First-principles data

orthorhombic BaGa2B2O7 in Cmcm, No. 63, at 300 kelvin; r2SCAN; phonon frequency at 50% of cumulative κ_lat (grain size 100 nm): 70 cm^-1; phonon frequency at 90% of cumulative κ_lat (grain size 100 nm): 242 cm^-1
LaZnAl in Pnma; r2SCAN; product of resistivity and electron mean free path along the least favourable axis: 46.0 ×10⁻¹⁶ Ω m²
orthorhombic SrMgIn2 in Cmcm, No. 63; r2SCAN; free-carrier plasma energy without interband screening: 3.95 eV; minimum unscreened plasma energy over polarizations: 3.57 eV; lowest plasmon frequency: 10.78 eV; plasmonic FOM (−Re ε/Im ε) at 633 nm: 0.20; solar absorptance α_s (opaque): 38 %; visible light transmittance of a 10 nm film: 21 %
α-MnTe in P63/mmc; r2SCAN+rVV10; average second-order on-site IFC of Mn atoms: 52 N/m; average second-order on-site IFC of Te atoms: 87 N/m
monoclinic BiSiF7 in P21, No. 4, at 300 kelvin; r2SCAN; lattice thermal conductivity κ_L in the a direction: 1.1 W/(m K); LTC along the b-axis: 1.3 W/(m K); κ_lat (c axis): 0.99 W/(m K)
orthorhombic tantalum dioxyfluoride in Imma, No. 74, p-type transport; HSE06 + spin-orbit coupling; thermopower at 300 K for a doping level of 1e+18 cm⁻³: 695 uV/K; thermopower at 300 K for a doping level of 1e+19 cm⁻³: 497 uV/K; thermopower at 300 K for a doping level of 1e+20 cm⁻³: 299 uV/K; thermopower at 300 K for a doping level of 1e+21 cm⁻³: 110 uV/K
orthorhombic ZrRhSi3 in Cmmm, No. 65; r2SCAN; reflectivity at 450 nm: 48 %; reflectivity at 550 nm: 51 %; reflectivity at 633 nm: 49 %; reflectivity at 650 nm: 49 %
monoclinic CeUPu2N4 in P2/m, No. 10; r2SCAN; theoretical band gap including spin-orbit coupling: 0.00 eV
hexagonal Ca6RhAg2 in P-62m, No. 189; r2SCAN; ħω_p,a: 2.6 eV; plasma frequency ω_p along c: 2.8 eV
CaRuIrB2 in I-4m2, 193Ir Mössbauer spectrum; r2SCAN; δ(Ir) relative to metallic Ir: 0.64 mm/s
tetragonal Hf2AuAl in P4/mmm, No. 123; r2SCAN; Hf 5d contribution to N(E_F) in states per eV per Hf atom: 1.20; Au 5d contribution to N(E_F) in states per eV per Au atom: 0.13; Al 3p contribution to N(E_F) in states per eV per Al atom: 0.16
AgScS2 in C2; r2SCAN; volume: 19.8 A^3/atom